Ga2STe2 (I41md); DFT-PBEsol; m_h* (harmonic average over directions): 0.249 m0
NaLaTl2I6 (R3, No. 146); DFT-r2SCAN; bulk modulus B: 14 GPa
CsAsH(010) slab (C2/m, No. 12), thickness t = 5.6 Å; DFT-HSE06; CBM depth below vacuum: 0.8 eV
LuFe2Si2 (I4/mmm), (103) surface, ending in Fe over Si; DFT-r2SCAN; surface energy: 1.7 J/m²